Computed values

Compound, Symmetry, Theory, Remark, Unit cell volume (12 atoms) [Å³]
orthorhombic C1 Si5, "Imm2, orthorhombic", SevenNet-l3i5 (machine-learned potential), doubtful: it relaxed to a cell whose proportions differ from the given one's by over 8%, 199.6